First-principles data

| Formula | Space group | Case | Functional | Calculated band gap [eV] |
|---|---|---|---|---|
| SrV₄O₁₀ | P-1 | - | HSE06 | 2.7 |
| Hf₂TaIr (110) surface | P4/mmm | 4.6 Å thick layer | HSE06 | 0.0 |